r²SCAN+rVV10 predicts that Ra2InSb2F (space group P-4m2) has a unit cell volume of 196.7 Å³ and a number of formula units Z of 1.
DFT (r2SCAN) gives Zr3C2Bi2 (space group R-3m) a volume of the conventional unit cell (hexagonal axes) of 427.8 Å³, a number of atoms in the cell of 21 and a volume per atom of 20.37 Å³.
r²SCANh gives AgO (space group P21/c) a unit cell volume of 108.2 Å³ and a number of formula units Z of 4.
PBE+D3(BJ) predicts that Au2BrI (space group Amm2) has a conventional cell volume of 223.8 Å³ and a number of formula units Z of 2.
DFT (r2SCAN) gives Ga3AlSbP3 (space group Pm) a volume of the unit cell (8 atoms) of 178.2 Å³.
r²SCAN+rVV10 gives Tl3SbSe4 (space group I-43m) a unit-cell volume of 486.4 Å³, a number of formula units Z of 2 and a volume per atom of 30.40 Å³.
DFT (PBEsol) predicts that Hf6HgBi2 (space group P-62m) has a conventional cell volume of 198.9 Å³ and a number of atoms in the cell of 9.
DFT (r2SCAN) gives ErSiS (space group P3m1) a unit cell volume (12 atoms) of 244.8 Å³ and a volume per atom of 20.40 Å³.
DFT (PBE) predicts that RbMgCl3 (space group P63/mmc) has a conventional cell volume of 282.0 Å³ and a number of formula units Z of 2.
DFT (LDA) predicts that 1T-HfSe2 (space group P-3m1) has a conventional cell volume (Z = 1) of 69.94 Å³.
PET-OMat-S (machine-learned potential) predicts that HfNb2N (space group P4/nmm) has a unit cell volume (8 atoms) of 122.4 Å³.
PET-OMat-S (machine-learned potential) predicts that Ca2PdZn2 (space group Immm) has a unit cell volume (10 atoms) of 225.4 Å³ and a volume per atom of 22.54 Å³.
HSEsol gives α-HfNI a cell volume V of 143.6 Å³ and a number of atoms in the cell of 6.
DFT (PBE) predicts that Rb2MnF6 (space group P-3m1) has a unit-cell volume (Z = 1) of 152.7 Å³.
r²SCAN+rVV10 gives Rb2TiPoS2 (space group Cmcm) a unit cell volume of 744.2 Å³ and a number of formula units Z of 4.
DFT (PBEsol) gives beta-GaAlO3 a volume of the unit cell of 197.8 Å³ and a number of formula units Z of 4.
HISS predicts that InGa2BSb4 (space group Pm) has a cell volume V of 214.9 Å³ and a number of formula units Z of 1.
DFT (r2SCAN) predicts that LuBiO4 (space group P2/c) has a volume of the conventional unit cell of 151.6 Å³, a number of atoms in the cell of 12 and a volume per atom of 12.63 Å³.
PET-MAD-S 1.6 (machine-learned potential) gives MoIr8 (space group I4/mmm) a unit cell volume of 259.1 Å³ and a number of atoms in the cell of 18.
PBE+D3(BJ) predicts that MgCd2PAs (space group P3m1) has a cell volume of 105.2 Å³, a number of atoms in the cell of 5 and a volume per atom of 21.03 Å³.
r²SCAN+rVV10 gives In2CrTe6 (space group P21/c) a cell volume (18 atoms) of 563.2 Å³.
DFT (r2SCAN) gives Ti2VC3 (space group I4/mmm) a unit-cell volume (12 atoms) of 116.4 Å³ and a volume per atom of 9.700 Å³.
DFT (r2SCAN) predicts that YAlN2 (space group P4/mmm) has a volume of the conventional unit cell (Z = 1) of 48.29 Å³.
DFT (PBEsol) predicts that ScRh4 (space group I4/m) has a cell volume V (Z = 2) of 144.0 Å³ and a volume per atom of 14.40 Å³.
DFT (r2SCAN) gives Hf2WSi2 (space group P4/mbm) a cell volume V of 165.0 Å³ and a number of atoms in the cell of 10.
PET-OMAD-S (machine-learned potential) predicts that Cd6S3SeTe2 (space group P3m1) has a unit cell volume of 339.3 Å³ and a number of atoms in the cell of 12.
r²SCAN-L predicts that Ru5InAl4 (space group P4/mmm) has a cell volume V of 140.7 Å³, a number of atoms in the cell of 10 and a volume per atom of 14.07 Å³.
r²SCAN+D3(BJ) gives In3GaTe4 (space group Cm) a volume of the conventional unit cell (16 atoms) of 552.6 Å³.
DFT (PBEsol) gives RuSe2 (space group Pnnm) a unit cell volume (6 atoms) of 107.8 Å³ and a volume per atom of 17.97 Å³.
DFT (r2SCAN) predicts that Sn3BrF5 (space group P21/c) has a unit cell volume (Z = 4) of 703.8 Å³ and a volume per atom of 19.55 Å³.
DFT (r2SCAN) gives Zr3Ni2Cu (space group Cmmm) a volume of the conventional unit cell of 199.5 Å³ and a number of atoms in the cell of 12.
DFT (LDA) gives CoNiSi4 (space group Pmmn) a cell volume of 147.9 Å³ and a number of formula units Z of 2.